| Compound | Symmetry | System | Theory | Remark | Result |
|---|---|---|---|---|---|
| Ni5GaSe2 | I4/mmm | - | rVV10 | - | volume 15.2 Å³ per atom |
| ScZr2N2 | Immm | - | r2SCAN | - | bulk modulus 163 GPa |
| orthorhombic Ba$_{2}$YCr$_{3}$O$_{7}$ | Pmmm, #47 | evaluated at temperature T = 600 K | r²SCAN+U | - | lattice thermal conductivity 3.0 W/(m K); isotopically pure lattice thermal conductivity 3.0 W/(m K); lattice thermal conductivity in 100 nm grains 2.6 W/(m K); lattice thermal diffusivity 1.0 mm²/s; isochoric heat capacity 2.91 MJ/(m³ K); heat capacity weighted anharmonic linewidth percent of frequency 4.5 |
| body-centered cubic molybdenum(100)/orthorhombic AlGaN$_{2}$(010) [wurtzite (10-10)] | - | - | r²SCAN+rVV10 | - | shortest distance across 2.12 Å; interface dipole -0.0877 eV |
| tetragonal YZr$_{2}$Ga | P4/mmm, #123 | (110) surface | r²SCAN+rVV10 | - | work function 2.91 eV |
| Mg3NiRh2 | Cmmm | - | r2SCAN | −2.46 eV and −2.58 eV on other faces | adsorption energy of CO by r2SCAN -2.372 eV |
| hexagonal PtMo$_{2}$Se$_{4}$Te$_{2}$ | P$\bar{6}$m2, #187 | - | HSE06+D3(BJ) | - | density of states within about 0.2 eV of the Fermi level 0.204 states/eV per atom |
| Ca4PdZn3 | Pmm2 | - | r2SCAN | - | permittivity at 633 nm (ε1) -9.5; permittivity at 633 nm (ε2) 9.0 |
| hexagonal ruthenium monoboride | P$\bar{6}$m2, #187 | - | r2SCAN | - | mean phonon frequency (Ru) 242 cm-1; mean phonon frequency (B) 538 cm-1 |
| HfPdAs2 | P4/nmm | - | r2SCAN | - | plasma frequency 5.03 eV; rms Fermi velocity 5.15 ×10⁵ m/s; resistivity times mean free path 13.7 ×10⁻¹⁶ Ω m²; lowest plasma frequency 3.50 eV; highest plasma frequency 5.64 eV; resistivity times mean free path along best axis 11.2 ×10⁻¹⁶ Ω m² |
| rhombohedral PtTe | R$\bar{3}$m, #166 | - | r²SCAN+rVV10 | - | bulk modulus 53 GPa |
| orthorhombic Y$_{2}$Ir$_{3}$Pd$_{2}$B$_{4}$ | Fmmm, #69 | - | r2SCAN | - | states at the Fermi level per eV per atom of its element (Y 4d) 0.79; states at the Fermi level per eV per atom of its element (Ir 5d) 0.32; states at the Fermi level per eV per atom of its element (Pd 4d) 0.36; states at the Fermi level per eV per atom of its element (B 2p) 0.17 |
| BaVF4 | Cmcm | - | r²SCAN+U | - | bulk modulus 50 GPa |
| cubic SrMg(110)/monoclinic gadolinium niobate (110) | - | - | r²SCAN+rVV10 | this method failed a lab check: work of separation | work of separation 1.25 J/m² |
| L21 MgNi$_{2}$Sb | - | - | PBEsol + spin-orbit coupling | - | highest phonon energy 36 meV |
| Fm-3m Au(110) on F-43m CdS(110) | - | - | r²SCAN+rVV10 | - | shortest distance across 2.39 Å; interface dipole -0.154 eV |